DFT results

crystal	space group	method	computed E_g [eV]
SrPdO3	Cmcm	DFT-r2SCAN	0.86
Li2CaCeF8	I-4	DFT-HSE06	4.81